Calculations on Cu2MgO4 (space group Pbcm, No. 57) with r²SCAN yield a distance to the convex hull of 12 meV per atom, a cohesive energy per atom of 4.26 eV per atom and a calculated density of 5.25 g/cm³.
With r²SCAN, we obtain for Ba2MgO2Cl2 (space group I4/mmm, No. 139) a distance to the convex hull of 52 meV per atom, a cohesive energy per atom of 4.90 eV per atom and a calculated density of 4.68 g/cm³.
With r²SCAN, we obtain for In2(HPO3)3 (space group P63/m) a distance to the convex hull of 0.0 meV per atom, a cohesive energy per atom of 4.59 eV per atom and a calculated density of 3.37 g/cm³.
Calculations on Cs2Rb3InBr6 (space group C2/m, No. 12) with r²SCAN+rVV10 yield a distance to the convex hull of 45 meV per atom, a cohesive energy per atom of 3.06 eV per atom and a calculated density of 3.72 g/cm³.
With r²SCAN+rVV10, we obtain for SrDyAgSe3 (space group P21/m, No. 11) (remark: 4f levels left out) a distance to the convex hull of 0.0 meV per atom and a calculated density of 6.38 g/cm³.
Calculations on Li2HfTeO6 (space group R3, No. 146) with r²SCAN yield a distance to the convex hull of 0.0 meV per atom, a cohesive energy per atom of 5.21 eV per atom, a calculated density of 6.52 g/cm³ and a formation enthalpy with spin-orbit coupling of -2.317 eV per atom.
Calculations on FrTlBr2 (space group R-3m, No. 166) with r²SCAN+rVV10 yield a distance to the convex hull of 56 meV per atom, a calculated density of 5.76 g/cm³ and a formation enthalpy with spin-orbit coupling of -1.374 eV per atom.
Calculations on Y4MnOS6 (space group P63mc) with r²SCAN yield a distance to the convex hull of 53 meV per atom, a cohesive energy per atom of 5.73 eV per atom and a calculated density of 4.39 g/cm³.
Calculations on NaCuF3 (space group P21/c) with r²SCAN yield a distance to the convex hull of 0.0 meV per atom and a calculated density of 4.10 g/cm³.
With r²SCAN+rVV10, we obtain for NiAl2Se4 (space group R-3m, No. 166) a distance to the convex hull of 9 meV per atom, a cohesive energy per atom of 4.12 eV per atom and a calculated density of 4.52 g/cm³.
Calculations on NaSb2F7·H2O (space group P21/c, No. 14) with r²SCAN yield a distance to the convex hull of 0.0 meV per atom, a cohesive energy per atom of 3.78 eV per atom, a calculated density of 4.09 g/cm³ and a formation enthalpy with spin-orbit coupling of -2.251 eV per atom.
Calculations on BaCoRhO6 (space group P1, No. 1) with r²SCAN+U yield a distance to the convex hull of 93 meV per atom and a calculated density of 5.17 g/cm³.
Calculations on C9H5ClN2OS (space group P-1, No. 2) with r²SCAN+rVV10 yield a distance to the convex hull of 361 meV per atom, a cohesive energy per atom of 5.16 eV per atom and a calculated density of 1.67 g/cm³.
Calculations on K2GaF5 (space group C2/m, No. 12) with r²SCAN yield a distance to the convex hull of 0.0 meV per atom, a cohesive energy per atom of 4.18 eV per atom and a calculated density of 3.47 g/cm³.
With r²SCAN+rVV10, we obtain for Rb2BaNp2S7 (space group I4/mmm, No. 139) a distance to the convex hull of 96 meV per atom, a cohesive energy per atom of 4.62 eV per atom, a calculated density of 4.70 g/cm³ and a formation enthalpy with spin-orbit coupling of -1.677 eV per atom.
With r²SCAN, we obtain for Fr2KCrH6 (space group Fm-3m, No. 225) a distance to the convex hull of 0.0 meV per atom, a calculated density of 4.87 g/cm³ and a formation enthalpy with spin-orbit coupling of -0.268 eV per atom.